Computed values

Within r2SCAN with HSE06 band edges, the point defect V_Te in marcasite-type osmium ditelluride (remark: further charges may be stable) is found to have a no. of unpaired e⁻ (charge 0) of 2 and a no. of unpaired e⁻ (charge -1) of 1.
RaMnO2Br in Cmcm, no. 63 was studied in r2SCAN+U, where its hull distance equals 0.0 meV per atom, its ρ equals 5.53 g/cm3 and its energy of formation including the spin-orbit interaction equals -2.404 eV per atom.